Computed values

Sc₃SiVO₉ in P6₃ / PBE+U / unit-cell volume 313.3 Å³ / number of formula units Z 2
Cu₃Tl₂S₂ in I2₁3 / r²SCAN+rVV10 / cell volume (Z = 4) 567.6 Å³
TiNbB₄ in Immm / r²SCAN / volume of the conventional unit cell (12 atoms) 106.7 Å³
KBiF6 in P312 / HISS / unit cell volume 166.4 Å³ / number of atoms in the cell 8
Cu₄TiTe₃S in Cm / HSE06 / cell volume V (Z = 2) 406.4 Å³ / volume per atom 22.58 Å³
BaMn₂Ge₂ in I4/mmm / PBEsol / unit cell volume (10 atoms) 201.8 Å³ / volume per atom 20.18 Å³
MgO / PBEsol / cell volume 74.86 Å³ / number of formula units Z 4
Be3HgTe4 in P-43m / GFN1-xTB (tight binding) / unit cell volume 190.7 Å³ / number of formula units Z 1 / volume per atom 23.84 Å³
hawleyite (CdS) / optB88-vdW / conventional cell volume 211.6 Å³ / number of atoms in the cell 8 / volume per atom 26.45 Å³
Mn8Ge in I4/mmm / PET-OMat-S (machine-learned potential) / unit cell volume (18 atoms) 201.7 Å³
K₂NiF₆ in Fm3̄m / PET-OMat-S (machine-learned potential) / volume of the unit cell (Z = 4) 561.6 Å³
TiRu3 in Pm-3m / PBEsol+SOC / conventional cell volume (Z = 1) 55.11 Å³
Ag2SeO4 in Fddd / r²SCAN / volume of the conventional unit cell 825.4 Å³ / number of atoms in the cell 56
Tl₂CO₃ in C2/m / r²SCAN / unit cell volume 435.3 Å³ / number of formula units Z 4 / volume per atom 18.14 Å³
ferroelectric LiNbO₃ / vdW-DF-C09 / volume of the unit cell (hexagonal axes, Z = 6) 317.8 Å³
Cs₂CuMnF₆ in I4/mmm / r²SCAN+U / unit cell volume 329.0 Å³ / number of atoms in the cell 20 / volume per atom 16.45 Å³